According to r²SCAN+rVV10, rhombohedral CaCN2(01-12) with a tetragonal BAsO4(100) overlayer has a work of separation of 0.54 J/m2, a shortest film–substrate distance of 2.01 Å and a potential step due to the interface dipole of 1.72 eV.
According to r²SCAN+rVV10 and r²SCAN, La2ZnSe4 (Fd-3m) has a mean polar LO phonon energy of 24 meV.
At the r2SCAN level, La2YAl2 (Immm) shows an elastic tensor component C11 of 104 GPa, an elastic tensor component C12 of 30.0 GPa, an elastic tensor component C13 of 34.0 GPa, an elastic tensor component C22 of 117 GPa, an elastic tensor component C23 of 33.8 GPa and an elastic tensor component C33 of 50.6 GPa.
At the r2SCAN level, K2TlCd2F7 (I4/mmm) shows a conduction-band effective mass of 0.68 m_0.
At the r2SCAN level, BaCoOS (Cmcm) shows a mean Co spin magnetic moment including the spin polarization it induces of 3 μB.
According to r2SCAN, Zn5S4Te (R3m) (3 GPa) has a minimum optical phonon frequency ω_min at the Γ point (imaginary modes negative) of 35.85 cm-1.
According to HSE06, a N-on-O substitution in KNaSmTaO5 (P4/nmm) (multiplicity 2, Wyckoff letter c, fractional position 0.25, 0.25, 0.96) (remark: 4f levels left out) has a (0/-1) acceptor level above the valence band of 1.86 eV and a (0/-1) acceptor level below the conduction band of 3.22 eV.
At the r2SCAN level, Na2Ba2UO2S4 (P-1) shows an elastic tensor component C11 of 74.0 GPa, an elastic tensor component C12 of 16.5 GPa, an elastic tensor component C13 of 28.3 GPa, an elastic tensor component C22 of 83.8 GPa, an elastic tensor component C23 of 34.8 GPa and an elastic tensor component C33 of 78.9 GPa.
According to r²SCAN+rVV10, BaLaCuTeSe2 (Pnma) has a hole effective mass along the b axis of 1.1 m_0, an effective hole mass along the crystallographic c axis of 1.1 m_0 and a mh* (∥ a) of 2.0 m_0.
According to r²SCAN+rVV10, cubic BN(110) with an orthorhombic HfGe2(010) overlayer has a shortest film–substrate distance of 2.18 Å and a potential step due to the interface dipole of -0.963 eV.
At the HSE06 level, Cu7Co (Fm-3m) (constrained to the Rh7Co lattice) (remark: without LO-TO splitting) shows a highest-frequency Γ mode without LO–TO splitting of 192 cm-1.
At the HSE06 level, a Ge vacancy defect neighboring a Hf-on-Ge substitution in α-quartz GeO2 (remark: the host may rearrange around Hf_Ge–v_Ge(+1); another spin is within 0.1 eV) shows a net spin magnetic moment ms at defect charge +1 of 3 μB.
At the PBEsol level, NbTaSi2C4 (P3m1) (remark: without LO-TO splitting) shows a highest-frequency Γ mode without LO–TO splitting of 711 cm-1.
According to r2SCAN, BaVS3 (Pnma) has a mean Bader charge on barium atoms of 1.55 e, a mean Bader charge on vanadium atoms of 1.57 e and a mean Bader charge on sulfur atoms of -1.04 e.
According to PBEsol, TaRuFeTl (F-43m) has a C44 of 101.4 GPa, a Hill-averaged Poisson ratio of 0.329, a longitudinal acoustic velocity (polycrystalline average) of 4.823 km s⁻¹, a S-wave velocity of the polycrystalline material of 2.434 km s⁻¹ and a ΘD (elastic) of 328.1 K.
At the r2SCAN level, ZrTiOs2 (Fm-3m) shows a bulk modulus of 236 GPa.
At the r2SCAN level, Ag5Al (P-62m) shows an interband contribution to ε2 at 3 eV of 3.3 and an interband contribution to ε2 at 5 eV of 4.0.
According to r²SCAN+rVV10, a-HfO2–BaO (61 mol% HfO2, 39 mol% BaO) (remark: a learned potential made the glass) has a minimum thermal conductivity κ_min at 300 K from the Cahill model of 0.65 W/m·K, a Cahill-Pohl minimum thermal conductivity at high temperature of 0.69 W/m·K, a speed of sound (longitudinal) of 3.91 km s⁻¹ and a shear-wave velocity VS of 2.00 km s⁻¹.
At the r²SCAN with HSE06 band edges level, antisite Lu on the Na sublattice in NaLuS2 (R-3m) (at the allowed chemical potentials that minimize its formation energy) (remark: further charges may be stable) shows a formation energy with the Fermi level at midgap of -2.02 eV.
According to r2SCAN, 193Ir Mössbauer spectroscopy of TiIrCuZn (I-4m2) has an Ir isomer shift relative to Ir metal of 0.81 mm/s.
At the MACE-MPA-0 (machine-learned potential) level, CaMgS2 (Pmmn) shows a ΔEf of -1.64 eV/atom.
At the r²SCAN+U level, Y2MgCoO6 (R-3) shows a conduction-band effective mass of 11.00 m_0.
At the r2SCAN level, TiPd8Al2 (C2/m) shows an interband contribution to ε2 at 0.5 eV of 84, an interband contribution to ε2 at 0.75 eV of 54, an interband contribution to ε2 at 1 eV of 38, an interband contribution to ε2 at 1.25 eV of 30, an interband contribution to ε2 at 1.5 eV of 34 and an interband contribution to ε2 at 2 eV of 33.
According to r2SCAN, La9InAl2 (P4/mmm) has a magnetic moment of 0.10 μB/atom.
At the revTPSS level, FeNi3B2 (Fmm2) shows a ΔEf of -0.30 eV/atom.
According to r²SCAN with HSE06's shift, amorphous Ti51Zr24Nb20La5 oxide (remark: a learned potential made the glass) has a theoretical optical band gap (Tauc) of 4.138 eV and an index of refraction at 633 nm of 2.310.
According to r²SCAN+U, Na2CoGeO4 (Pmn21) has a dE_g/dP of 21.4 meV/GPa, a theoretical hydrostatic deformation potential of the gap (dE_g/dlnV) of -1.69 eV, a theoretical volume deformation potential of the minimum direct band gap of -1.69 eV, a d ln μ/d ln V of the magnetic moment μ of 0.03 and an incompressibility K of 79.2 GPa.
At the r2SCAN level, BaAuAl (P2_13) shows a modulus of the aluminum nuclear quadrupole coupling e²Qq/h of 12.4 MHz and a frequency of the uppermost Al NQR line of 3.73 MHz.
According to r2SCAN, Ti5Ge3 (P6_3/mcm) has a reflection dip wavelength λ_dip of 390 nm and a dip reflectance of 38 %.
According to r2SCAN, Mg10Zn3Ga3 (P-62m) has an unscreened Drude plasma energy of 4.80 eV, a lowest bare plasma energy over all polarisations of 4.65 eV, an energy of the lowest plasmon mode of 12.19 eV, a plasmonic FOM (−Re ε/Im ε) at 633 nm of 1.2, a solar absorptance αs (opaque) of 18 % and a visible transmittance T_vis at a film thickness of 10 nm of 15 %.
At the r2SCAN level, Au3Sn3Sb (P2_1/m) shows a product of resistivity and electron mean free path along the least favourable axis of 31.8 ×10⁻¹⁶ Ω m².
At the r2SCAN level, Mg3Zr2NbN6 (C2/m) shows a Zr 4d PDOS at EF (states/eV/Zr atom) of 0.22, a Nb 4d PDOS at EF (states/eV/Nb atom) of 0.92 and a N 2p PDOS at EF (states/eV/N atom) of 0.090.